First-principles data

Ta₂ZrN (I4/mmm) by r²SCAN => unit cell volume 125.5 Å³, number of atoms in the cell 8
tin(II) oxide (Pmn2₁) by vdW-DF-cx (remark: doubtful: it relaxed to a cell whose proportions differ from the given one's by over 8%) => unit cell volume (Z = 2) 70.71 Å³
CsCl-type LiAg (Pm3̄m) by MACE-MPA-0 (machine-learned potential) => unit cell volume 32.18 Å³, number of atoms in the cell 2
CuW₄Nb₂Ta (R3̄m) by HSE12s => unit cell volume (hexagonal axes, Z = 3) 386.0 Å³
ZnIn6SnN8 (P-42m) by PBEsol => unit cell volume (Z = 1) 240.1 Å³
Zn6SeS5 (P31m) by r2SCAN+D3(BJ) => unit cell volume (12 atoms) 237.3 Å³, volume per atom 19.77 Å³
IrTlI₆ (R3̄m) by rev-vdW-DF2 => unit cell volume (hexagonal axes, Z = 3) 1036 Å³, volume per atom 43.17 Å³
rhodium aluminide (P6₃/mmc) by PET-OMat-S (machine-learned potential) => unit cell volume (4 atoms) 56.88 Å³
AuRb₂Cl (R3̄m) by r²SCAN => unit cell volume (hexagonal axes) 468.4 Å³, number of atoms in the cell 12
NpCrHgO₆ (C2/c) by r²SCAN => unit cell volume 493.6 Å³, number of atoms in the cell 36
Nb₂VZrN₄ (P3m1) by OFR2 => unit cell volume 82.91 Å³, number of formula units Z 1
NpP (P63/mmc) by AM05 => unit cell volume 83.52 Å³, number of atoms in the cell 4
Ga₂InAg₃Se₆ (I4̄) by PBEsol => unit cell volume (48 atoms) 1213 Å³
SnTl₂Li₂Te₄ (Ibam) by r2SCAN+rVV10 => unit cell volume (Z = 4) 1151 Å³, volume per atom 31.98 Å³
GeSi₂O₆ (P2₁/c) by r²SCAN => unit cell volume 467.3 Å³, number of atoms in the cell 36
ordered Ba₀.₅Sr₀.₅Zn (R3m) by LDA => unit cell volume (hexagonal axes) 397.9 Å³, number of atoms in the cell 12, volume per atom 33.16 Å³
In₂GeS (Fdd2) by PBEsol => unit cell volume 878.1 Å³, number of atoms in the cell 32
Ni₅Ge₃ (I4/mmm) by r²SCAN => unit cell volume (Z = 2) 188.3 Å³
Cu2InGaSe2Te2 (C2) by HSE06 => unit cell volume 420.2 Å³, number of atoms in the cell 16
Mo₃WTe₈ (Imm2) by rev-vdW-DF2 => unit cell volume 609.0 Å³, number of formula units Z 2
W₄Ta (I4/m) by r²SCAN => unit cell volume 162.5 Å³, number of atoms in the cell 10
Ru₂LaSrGe₂ (P4mm) by HSE06 => unit cell volume (Z = 1) 137.6 Å³
rock-salt zirconium(IV) carbide by rev-vdW-DF2 => unit cell volume (8 atoms) 103.1 Å³, volume per atom 12.89 Å³
Rb₂NpP₂O₈ (P3̄) by r²SCAN => unit cell volume 235.8 Å³, number of atoms in the cell 13, volume per atom 18.14 Å³